Within r2SCAN, hexagonal Sc3Y (P-6m2) is found to have a magnetic moment of 2.71 μB per formula unit.
Ti5PtZn4 (P4/mmm) was studied in r2SCAN, where its net moment equals 0.00 μB/formula unit.
rhombohedral CrF6La (R-3) was studied in r2SCAN (remark: the magnetic order is undecided), where its net magnetic moment per formula unit equals 3.00 μB.
Within r2SCAN, hexagonal Al6NdNi4 (P-6m2) (remark: 4f moments left out) is found to have a magnetic moment of 0.00 μB/formula unit.